Computed values

| compound | symmetry | method | result |
|---|---|---|---|
| Na2Sm3O(BO3)3 | P1, #1 | DFT-r2SCAN | unit cell volume 233.5 Å³; number of formula units Z 1; volume per atom 12.97 Å³ |
| NbRuAs | F-43m, #216 | DFT-r2SCAN | unit cell volume (12 atoms) 209.0 Å³; volume per atom 17.42 Å³ |
| TiMo5 | C2/m, #12 | DFT-r2SCAN | unit cell volume (Z = 2) 187.2 Å³ |
| Sr2CuGe | Amm2, #38 | DFT-r2SCAN | unit cell volume 229.3 Å³; number of atoms in the cell 8 |
| SrMg2Cu2 | Fmmm, #69 | DFT-PBEsol | unit cell volume 430.5 Å³; number of formula units Z 4 |
| Zr3CuP | Cmcm, #63 | PET-OMAD-S (machine-learned potential) | unit cell volume (20 atoms) 381.1 Å³ |
| AlVPd2 | P4/mmm | mBEEF | unit cell volume 55.47 Å³; number of formula units Z 1 |
| Ba2NiPdO5 | C2/m | r2SCAN+U | unit cell volume (36 atoms) 569.5 Å³ |